compound  space group  functional  vibrational free energy F_vib at T = 300 K (SCPH, r²SCAN-corrected ML potential) [meV/atom]  anharmonicity measure σ at 300 K from SCPH with an r2SCAN+rVV10-corrected potential
trigonal Cd3Mg5Ag2I18  P321, no. 150  self-consistent phonons (a learned potential corrected by r2SCAN+rVV10, on DFT's structure as the potential relaxed it when warm)  -69.6  0.36